First-principles data

orthorhombic Zn₂Fe (001) surface (space group Cmcm), t_film = 10.5 Å | HSE06 | N(E) within ~0.2 eV of E_F: 0.330 states/eV per atom | maximum spin magnetic moment on a single atom: 3.282 Bohr magnetons
cubic AlCo₂Ta (space group Fm3̄m) | PBEsol | unit cell dimension a: 5.889 Å [lab value: a = 5.927 Å (L2_1 (Heusler))]
AgAuTe2 (space group Immm) | r2SCAN+rVV10 | average interband ε₂ between 800 and 2500 nm: 20
orthorhombic Pt₅Mn₂Ge (space group Pbam) | r2SCAN | mean Mn Bader volume: 9.7 Å³ | mean Pt Bader volume: 17.7 Å³ | mean Ge Bader volume: 11.9 Å³
rhombohedral AlV₂ScO₆ (space group R3), substitutional Si on the Al site (Si_Al), 1-in-4 replacement | r2SCAN+rVV10 | spin polarization near the Fermi level: 100 % | total magnetization of the cell: 17 Bohr magnetons | maximum spin magnetic moment on a single atom: 1.760 Bohr magnetons
Zr2AlSi (space group Amm2) | r2SCAN | density of states at the Fermi level: 0.48 per eV per atom
orthorhombic FeMn₃Ge₂ (space group Ibam) | r2SCAN | modulus of rigidity: 30 GPa | Young's modulus: 81 GPa
HfTiFe2Rh2Al2 (space group P-4m2) | r2SCAN | modulus of rigidity: 128 GPa | Young's modulus: 317 GPa | Poisson's ratio ν: 0.24 | volumetric mass density: 9.07 g/cc | inverse volume compressibility: 205 GPa | A^U: 0.00
rhombohedral ErKO₂ (space group R3̄m), K-on-Er antisite (KEr) | r2SCAN with HSE06 band edges (remark: further charges may be stable) | PL FWHM (300 K, electron capture, initial charge -1): 0.61 eV
monoclinic PuRb₂CsBr₆ (space group P2₁/c) | r2SCAN+U | Pu-projected spin moment magnitude from a calculation with spin-orbit coupling: 4.64 Bohr magnetons | net μ_spin (SOC): 4.86 μB per formula unit
monoclinic Tc₂AgRbO₈ (space group C2/m) | r2SCAN | O 2p electron count per atom (filled states): 4.7 | VBM-referenced center of mass of the occupied O 2p partial DOS: -3.15 eV
tetragonal AlKH₄ (space group I4₁/a) | r2SCAN | energy offset between the first and second valence bands: 0.36 eV
orthorhombic TaTl₅S₄Cl₂ (space group Amm2) | r2SCAN shifted to the HSE06 gap with spin–orbit coupling | n_∞: 2.45 | ion-clamped dielectric constant: 5.98 | refractive index at a wavelength of 589 nm: 2.68 | birefringence Δn at long wavelengths: 0.124 | birefringence at a wavelength of 589 nm: 0.183 | direct-transition absorption onset at α = 1 × 10⁴ cm⁻¹: 2.65 eV
tetragonal Al₄Ga₄Zn (space group I4/mmm) | r2SCAN | main component V_zz of the EFG tensor at Zn: -1.23 ×10²¹ V/m² | η_Q(Zn): 0.00 | absolute value of eQV_zz/h at the zinc nucleus: 3.62 MHz | highest nuclear quadrupole resonance frequency of zinc: 1.09 MHz | main component V_zz of the EFG tensor at Ga: 1.47 ×10²¹ V/m² | η_Q(Ga): 0.35
glassy Sn₀.₃₃₃₃O₀.₆₆₆₇, substitutional Mo on the Sn site (MoSn), ⟨E_f⟩ over sites, E_F = 0 relative to VBM, elemental references bcc molybdenum and gray tin | r2SCAN (remark: the same calculation in HSE06 failed its lab check; a learned potential made the glass; only 1 of 6 sites gave a value) | formation energy in charge state -1: 2.07 eV
tetragonal Zn₅SrBa₄ (110) surface (space group P4/mmm), t_film = 5.6 Å | r2SCAN | surface energy σ: 0.47 J/m^2
rhombohedral AlBe₈CoFeSi (space group R3m) | r2SCAN | V/N: 8.4 Å3/atom
monoclinic PuAg₂Br₈ (space group C2/m) | r2SCAN+rVV10 | E above hull: 59 meV atom⁻¹ | cohesive energy: 2.82 eV atom⁻¹ | volumetric mass density: 4.99 g/cc | ΔE_f with SOC: -0.838 eV atom⁻¹
orthorhombic TiGeSi (010) surface (space group Fdd2), TiGeSi termination above TiGeSi | r2SCAN | surface energy σ: 1.85 J/m^2
monoclinic TaMn₂Ba₄SbO₁₁F (space group Cm) | r2SCAN | E_form: -2.82 eV atom⁻¹
triclinic AgS₂O₆Cl₂ (space group P1̄) | r2SCAN+rVV10 | CBM effective mass: 9.00 m_0
monoclinic SnSi₃Ge₆ (space group Cm), P = 4 GPa | HSE06 | unit cell dimension a: 20.57 Å | unit cell dimension b: 3.961 Å | unit cell dimension c: 5.608 Å | volumetric mass density: 4.822 g/cc | average distance from each atom to its closest neighbor: 2.384 Å | distance from silicon to the closest atom in its first coordination shell: 2.362 Å
orthorhombic Pt₄Fe₃Mo (space group Pmma) | HSE06 | computed VBM–CBM gap: 0.00 eV
orthorhombic Sn₃Cu₄AgNi₈ (space group Pmmm), substitutional Ge on the Sn site (GeSn) (site 1 of 2), 1-in-6 replacement | r2SCAN+rVV10 | substitution energy: -0.27 eV